{"compound": "Sr3Ge2B6O16 (011) surface", "space_group": "P-1, triclinic", "system": "outermost layer O, subsurface SrO, from the bulk band edges", "method": "HSE06 hybrid DFT", "surface ionization energy [eV]": 7.90}